Simulation summary

We ran DFT (PBEsol) on B2 RuAl (space group Pm-3m) and found that its conventional cell volume (Z = 1) is 26.35 Å³.

When NaSr₂ (space group No. 129) is calculated with r2SCAN meta-GGA, the unit-cell volume (Z = 2) is 301.3 Å³.

When strontium selenite (space group No. 62) is calculated with HSE06 hybrid DFT, the conventional cell volume (Z = 4) is 310.4 Å³ and the volume per atom is 15.52 Å³.

When AuGa (space group No. 62) is calculated with SevenNet-0 (machine-learned potential) (remark: doubtful: it relaxed to a cell whose proportions differ from the given one's by over 8%), the unit cell volume is 148.7 Å³ and the number of formula units Z is 4.

We ran Stillinger-Weber (force field) on Zn₂SSe (space group No. 31) and found that its conventional cell volume is 171.3 Å³ and its number of atoms in the cell is 8.

We ran SevenNet-l3i5 (machine-learned potential) on CaCdPH (space group R-3m) and found that its cell volume (hexagonal axes, 24 atoms) is 462.9 Å³.

When In₄GaP₂Sb₃ (space group No. 160) is calculated with HSE06 hybrid DFT, the unit-cell volume (hexagonal axes) is 897.3 Å³, the number of formula units Z is 3 and the volume per atom is 29.91 Å³.

We ran r2SCAN meta-GGA on RbB6H (space group Pm-3m) and found that its unit cell volume is 83.52 Å³ and its number of atoms in the cell is 8.

We ran DFT (PBEsol) on CsLaS₂ (space group No. 166) and found that its unit-cell volume (hexagonal axes, Z = 3) is 378.2 Å³.

We ran r2SCAN meta-GGA on CaPtGe (space group No. 44) and found that its volume of the conventional unit cell (12 atoms) is 237.4 Å³.

When GeZrO₃ (space group No. 38) is calculated with PBE+U, the cell volume is 145.9 Å³ and the number of atoms in the cell is 10.

When cinnabar (mercury(II) sulfide) is calculated with PET-OMAD-S+D3(BJ) (machine-learned potential), the unit cell volume is 129.1 Å³ and the number of atoms in the cell is 6.